DFT results

According to rVV10, HfTi4S3Se7 in P3m1 has a unit cell volume of 333.6 Å³ and a number of formula units Z of 1.
According to r2SCAN+rVV10, Al (aluminum) in Im-3m, cubic has a unit cell volume of 32.15 Å³ and a number of atoms in the cell of 2.
At the GGA-PBEsol level, Ga6P3As2Sb in Cm, monoclinic shows a unit cell volume (Z = 2) of 533.6 Å³.
At the MACE-MPA-0 (machine-learned potential) level, La2YTaO7 in Cmmm shows a unit cell volume (Z = 2) of 330.6 Å³.
At the GGA-PBEsol level, Ba2RuHgN in P4/mmm, tetragonal shows a unit cell volume of 123.8 Å³, a number of formula units Z of 1 and a volume per atom of 24.76 Å³.
According to DFT-LDA, IrPt3 in P4/mmm, tetragonal has a unit cell volume of 57.88 Å³ and a number of formula units Z of 1.
According to r2SCAN+rVV10, MgZn2P2 in P42/nmc, tetragonal has a unit cell volume (Z = 8) of 764.8 Å³.
According to r²SCAN, CrTiS3 in R-3 has a unit cell volume (hexagonal axes) of 531.0 Å³, a number of atoms in the cell of 30 and a volume per atom of 17.70 Å³.
At the GGA-PBEsol level, AuAg2In in P3m1 shows a unit cell volume of 72.65 Å³ and a number of atoms in the cell of 4.
According to GGA-PBEsol, rock-salt europium(II) oxide has a unit cell volume (8 atoms) of 122.4 Å³ and a volume per atom of 15.30 Å³.
According to HSE, InP6N11 in Cm, monoclinic has a unit cell volume (Z = 2) of 391.7 Å³ and a volume per atom of 10.88 Å³.
According to HSE, CuInSnS4 in Imma has a unit cell volume of 585.8 Å³ and a number of atoms in the cell of 28.
According to r2SCAN+U, Mn3Pd7O20 in P2/m has a unit cell volume (30 atoms) of 339.3 Å³.
At the r2SCAN+U level, Cu3B6O12·H2O in Fdd2, orthorhombic shows a unit cell volume of 1513 Å³, a number of atoms in the cell of 192 and a volume per atom of 7.880 Å³.
According to r2SCAN+U, Li3Fe2O5 in C2/m, monoclinic has a unit cell volume (Z = 4) of 350.8 Å³.
At the r²SCAN level, Fe3Zn4 in P63/m, hexagonal shows a unit cell volume of 179.1 Å³ and a number of atoms in the cell of 14.
According to PBE0+SOC, Fr6H2BrCl3 in Cm has a unit cell volume (24 atoms) of 1046 Å³.
According to HSE06+D3, In(TeO3)F in P21/c, monoclinic has a unit cell volume of 341.3 Å³ and a number of atoms in the cell of 24.
At the SevenNet-0 (machine-learned potential) level, Nb2Mo2CN2 in Imm2, orthorhombic shows a unit cell volume (Z = 2) of 166.5 Å³ and a volume per atom of 11.89 Å³.
At the r²SCAN level, half-Heusler TiNiSn in F-43m shows a unit cell volume (Z = 4) of 205.9 Å³.
At the r²SCAN level, monoclinic lanthanum tantalate shows a unit cell volume of 328.0 Å³ and a number of formula units Z of 4.
According to GFN1-xTB (tight binding), B4AsN3 in P-43m, cubic has a unit cell volume (8 atoms) of 61.93 Å³.
According to r²SCAN, BiOBr (bismuthyl bromide) in Pnma, orthorhombic has a unit cell volume (12 atoms) of 269.3 Å³.
According to r²SCAN, Hg2O (mercurous oxide) in Pn-3m, cubic has a unit cell volume of 140.0 Å³, a number of atoms in the cell of 6 and a volume per atom of 23.33 Å³.